Calculated properties

At the r2SCAN meta-GGA level, Ca2N (I41/amd) shows a conventional cell volume of 268.8 Å³, a number of atoms in the cell of 12 and a volume per atom of 22.40 Å³.
According to r2SCAN meta-GGA, Na3Cr2PaS6 (C2/m) has a unit cell volume of 481.7 Å³, a number of atoms in the cell of 24 and a volume per atom of 20.07 Å³.
At the PET-OMAD-S (machine-learned potential) level, HfRuGe (P-6m2) shows a unit-cell volume of 48.51 Å³, a number of formula units Z of 1 and a volume per atom of 16.17 Å³.
According to r2SCAN meta-GGA, Nb3W2Ge3 (C2/m) has a unit-cell volume (Z = 4) of 511.4 Å³.
According to SCAN+rVV10, trigonal TiV2WN4 (P3m1) has a cell volume V of 73.49 Å³ and a number of formula units Z of 1.
According to AM05, rhombohedral PtCoO2 (R-3m) has a volume of the unit cell (hexagonal axes) of 120.7 Å³, a number of formula units Z of 3 and a volume per atom of 10.06 Å³.
According to GGA-PBEsol, tetragonal RbFeIrAs2 (I-4m2) (remark: doubtful) has a unit cell volume (10 atoms) of 211.6 Å³ and a volume per atom of 21.16 Å³.
According to rSCAN, PbAlS2F (P4/mmm) has a volume of the unit cell (5 atoms) of 87.30 Å³.
At the GGA-PBEsol level, orthorhombic TiTaAl4 (Amm2) shows a conventional cell volume of 188.4 Å³ and a number of formula units Z of 2.
At the GGA-PBEsol level, beta-chromium heminitride shows a cell volume (9 atoms) of 84.05 Å³.
According to r2SCAN meta-GGA, Ag2InAlSe4 (I-4) has a unit cell volume of 420.3 Å³ and a number of atoms in the cell of 16.
According to MACE-MPA-0 (machine-learned potential), trigonal ZrSiC2 (P3m1) has a unit cell volume of 161.7 Å³ and a number of atoms in the cell of 12.